Computed values

Compound  Symmetry  Theory  Shear modulus of elasticity [GPa]  Modulus of elasticity [GPa]  ν  Density [g/cm³]  Bulk modulus (K) [GPa]  Universal anisotropy index (5G_V/GR + KV/KR − 6)
MnRhPtZn  F-43m  r2SCAN  69.5  186  0.34  12.4  188  1.9